DFT results

Calculations on yttrium scandium antimonide (YScSb) (#129) with r²SCAN+SOC yield an average DOS within approximately ±0.2 eV of the Fermi level of 0.812 states/eV per atom.
Calculations on cesium lithium neptunium selenide (Cs2Li2NpSe4) (#12) with r²SCAN+rVV10 yield a hole mass along the b-axis of 1.9 m_0, a m* of holes at 6° from the a-axis of 3.4 m_0 and a hole effective mass at 6° from the c* axis of 22 m_0.